DFT results

formula  symmetry  method  remark  Pugh ratio (K/G)  longitudinal speed of sound [km s⁻¹]  transverse elastic wave velocity vt [km s⁻¹]  Debye sound velocity vD [km s⁻¹]  Debye temperature [K]  κ_min [W/m·K]
orthorhombic Ag2CdGeTe2Se2  Fmm2, orthorhombic  r2SCAN+rVV10  -  3.84  3.33  1.46  1.65  161  0.37
(O2)Zn2F5  Cmmm  DFT (r2SCAN)  -  3.18  5.42  2.55  2.87  379  1.2
Al4SnS7  Pmn21  DFT (r2SCAN)  -  1.28  4.42  2.73  3.01  312  0.66
Ni2SnTe3  P-3m1  r2SCAN+rVV10  metallic, and in good metals electrons carry most of the heat  2.17  3.35  1.79  2.00  211  0.49